Task: estimate the r²SCAN result for the titanium vanadium aluminum nitride Ti3VAl2N2 in P3m1.
Answer: incompressibility 163 GPa

Q: What does r²SCAN give for the calcium bismuth titanium oxide CaBi2TiO6 in R3?
A: The incompressibility is 83 GPa.

Q: What does PBE+U give for CrPdO2 delafossite?
A: The incompressibility is 168 GPa.

Q: What does r²SCAN give for CdPbP2 in I-42d?
A: The incompressibility is 56 GPa.